DFT results

amorphous Si<sub>0.42</sub>B<sub>0.29</sub>Ge<sub>0.18</sub>Al<sub>0.11</sub>O<sub>1.8</sub> was studied in r2SCAN with HSE06's shift (remark: a learned potential made the glass), where its computed optical band gap (Tauc) equals 6.283 eV and its refractive index at a wavelength of 633 nm equals 1.513. Within r2SCAN+rVV10, RbCuCl3 (Pbcn) is found to have an enthalpy of formation of -1.44 eV/atom. InI<sub>2</sub>Br (P1, no. 1) was studied in hybrid DFT (HSE06), where its computed smallest direct gap equals 2.74 eV, its computed electronic band gap E<sub>g</sub> with SOC included equals 2.29 eV and its computed E<sub>g</sub>^dir (with SOC) equals 2.41 eV. Within HSE06 with spin–orbit coupling, mobile electrons in Rb<sub>2</sub>O<sub>2</sub>H<sub>2</sub>SeCl<sub>4</sub> (Cmc2<sub>1</sub>, no. 36) is found to have a maximum power factor divided by relaxation time at 300 K of 18 ×10¹⁰ W/(m K² s), a maximum power factor divided by relaxation time at 600 K of 31 ×10¹⁰ W/(m K² s) and a maximum power factor divided by relaxation time at 900 K of 31 ×10¹⁰ W/(m K² s).